Calculated properties

r2SCAN meta-GGA gives HfPd2Au2 (C2/m) a mean atomic volume of 16.7 Å³ per atom.
r2SCAN meta-GGA predicts that MgPd6Bi (P4/mmm) has a B0 of 145 GPa.
HSE06 hybrid DFT predicts that Rh7Al (Fm-3m) (-2.25% (001) biaxial strain) has an average DOS within approximately ±0.2 eV of the Fermi level of 0.448 states/eV per atom.
r2SCAN meta-GGA predicts that Ca8PdPt5 (I-4) has a Drude plasma frequency of 3.06 eV, a √⟨v_F²⟩ of 5.18 ×10⁵ m/s, a product of resistivity and mean free path of 28.6 ×10⁻¹⁶ Ω m², a smallest intraband plasma frequency of 3.01 eV, an ωp,max of 3.08 eV and a ρ0λ along the best axis of 28.2 ×10⁻¹⁶ Ω m².
r2SCAN meta-GGA predicts that CuAu3Ag2In4Sn2 (Pmm2) has a mean atomic volume of 22.4 Å³ per atom.
r2SCAN+rVV10 predicts that CsBa2SnS4Cl (I4/mcm) has a square root of the c-axis mean-square displacement (MSD) of S at 298 K of 0.109 Å, a root mean square atomic displacement (S, ⊥ c, 298 K) of 0.128 Å, a square root of the c-axis mean-square displacement (MSD) of Cl at 298 K of 0.133 Å and a root mean square atomic displacement (Cl, ⊥ c, 298 K) of 0.124 Å.
r2SCAN meta-GGA predicts that CaLaRh4 (F-43m) has an interband part of Im ε(ω) at a photon energy of 3 eV of 15 and an interband part of Im ε(ω) at a photon energy of 5 eV of 8.0.
r2SCAN with HSE06 band edges gives O on Se's site in rock-salt MgSe (Fm-3m) (in the growth that favours it most) an E_form at the VBM (q = +2) of 2.16 eV, an E_form at the VBM (q = 0) of 1.71 eV and an E_form at the VBM (q = -1) of 4.89 eV.
r2SCAN meta-GGA gives Cu2VO3(AsO4) (Cm) a hole eff. mass (6° from a) of 2.3 m_e, a hole mass along the b-axis of 7.7 m_e and a hole effective mass at 6° from the c* axis of 27 m_e.
r2SCAN meta-GGA predicts that WCrMnAl (F-43m) has a Re(ε) at 633 nm of 22 and an imaginary dielectric function ε2(633 nm) of 25.
r2SCAN meta-GGA predicts that Zr2Mo3Cr (R-3m) has an abs(CQ) for Mo of 2.51 MHz, a highest Mo NQR frequency of 0.716 MHz, a principal component of the electric field gradient at the chromium site of -1.44 ×10²¹ V/m², an EFG asymmetry parameter η at the Cr site of 0.00, an abs(CQ) for Cr of 5.24 MHz and a highest Cr NQR frequency of 2.62 MHz.
r2SCAN meta-GGA predicts that ZrAgZn (P63/mmc) (remark: metallic, and in good metals electrons carry most of the heat) has an electronic thermal conductivity from the Wiedemann–Franz law at room temperature of 22 W/(m·K), a Pugh's ratio B/G of 2.59, a longitudinal sound velocity of 4.50 km/s, a vt of 2.27 km/s, an average speed of sound of 2.54 km/s, a T_Debye of 291 K and a κ_min of 0.74 W/(m·K).
r2SCAN meta-GGA predicts that Li2P2Se6 (C2/m) has a hole effective mass at 12° from the c* axis of 0.59 m_e, a hole mass along the b-axis of 0.95 m_e and a hole eff. mass (12° from a) of 1.9 m_e.
r2SCAN, from the Fermi surface gives Ta4Nb2C5 (C2/m) an average plasma frequency ωp of 3.82 eV.
r2SCAN meta-GGA predicts that zircon-type ZrSiO4 has a lattice thermal conductivity κa at room temperature from r2SCAN BTE calculations of 20.21 W/(m·K), a lattice thermal conductivity along the b axis at room temperature (BTE, r2SCAN) of 20.21 W/(m·K), a c-axis lattice thermal conductivity at room temperature from the Boltzmann transport equation with r2SCAN of 24.15 W/(m·K), a phonon mean free path at which the normalized cumulative κL reaches 0.5 (BTE with r2SCAN, T = 300 K) of 54.3 nm, an isotope-pure κph at room temperature, averaged over directions (BTE, r2SCAN) of 21.94 W/(m·K) and a proportion of heat-carrying phonon scattering due to four-phonon interactions in an r2SCAN BTE calculation at room temperature of 3.6 %. Experimentally, it has a thermal conductivity of 0.0401 W/(cm K) (zircon, single crystal, in the basal plane, 318.7 K, natural crystal with some impurity) and a thermal conductivity of 4.05 W/(m K) (zircon, single crystal, along c, 311 K, natural mineral, high vacuum apparatus).
HSE06 hybrid DFT gives NaInSe2 (R-3m) (on the r2SCAN structure) a theoretical band-gap energy of 1.84 eV.